Calculated properties

At the r²SCAN level, Co2Si2Y (space group I4/mmm, No. 139) shows a unit cell volume of 144.3 Å³ and a number of atoms in the cell of 10. At the PBE level, GdKRu2S6 (space group P4/mmm, No. 123) shows a unit cell volume (Z = 1) of 203.3 Å³. According to MS-PBEl, CaCuGe2Zn (space group I-4m2, No. 119) has a unit cell volume (Z = 2) of 181.9 Å³. At the PBEsol level, BeLiO4V (space group I-4, No. 82) shows a unit cell volume of 154.6 Å³, a number of formula units Z of 2 and a volume per atom of 11.04 Å³. At the r²SCAN level, Li2IrCd (space group F-43m) shows a unit cell volume of 245.5 Å³ and a number of atoms in the cell of 16. At the r²SCAN+rVV10 level, O2RbTl (space group R-3m, No. 166) shows a unit cell volume (hexagonal axes) of 198.5 Å³ and a number of formula units Z of 3. At the PBE+D3(BJ) level, InAlAsSb (space group R3m) shows a unit cell volume (hexagonal axes, 12 atoms) of 349.4 Å³. At the r²SCAN level, MoTa2VC3 (space group R3m) shows a unit cell volume (hexagonal axes) of 239.7 Å³ and a number of atoms in the cell of 21.